r²SCAN predicts that LaIrIn$_{2}$ (No. 63) has a net spin moment of 0.0 μB/atom.

GGA-PBEsol predicts that MgSiO$_{3}$ (magnesium metasilicate) (No. 167) has a K$_{0}$ of 108 GPa. Experiment gives MgSiO3 (perovskite (orthorhombic), Pnma) a bulk modulus of 246.4 GPa (298 K, adiabatic).

r²SCAN gives AuAlSe$_{2}$ (No. 72) a ρ$_{calc}$ of 6.23 g/cc and an atomisation energy per atom of 3.70 eV atom⁻¹.

B3LYP gives γ-copper monoiodide a theoretical band gap of 3.1 eV. In experiments on CuI (F-43m), the band gap is 3.12 eV (zincblende, direct, T up to about 10 K).

r²SCAN gives HfNbSnB (P-6m2) a rigidity modulus of 89 GPa and a Young's modulus of 221 GPa.

r²SCAN gives YAg$_{4}$Si$_{2}$ (No. 65) a K$_{0}$ of 104 GPa.

HSE predicts that TlCa$_{2}$LuO$_{5}$ (No. 36) has a theoretical band gap of 3.1 eV.

r²SCAN gives ordered Ge$_{0.25}$Si$_{0.75}$ (No. 115) (+1.2% biaxial strain parallel to (110)) a volume per atom of 21 Å³ per atom.

GGA-PBE predicts that B20 rhodium monosilicide (No. 198) has a ρ$_{calc}$ of 8.29 g/cc, an energy relative to the most stable decomposition products of 28 meV atom⁻¹, an atomisation energy per atom of 5.93 eV atom⁻¹ and a DOS at the Fermi level of 0.13 per eV per atom. In experiments on it, the density is 8.5 g/cm³ (B20, X-ray density).

r²SCAN gives the (10$\bar{1}$0) face of Hf$_{2}$ZrC$_{3}$ (No. 164) (8.5 Å slab) a work function φ of 3.9 eV.

vdW-DF-cx gives In5Sn (R32) a volume per atom of 27 Å³ per atom.

rev-vdW-DF2 predicts that LiB3O4F2 (P-4) has a volume per atom of 11 Å³ per atom.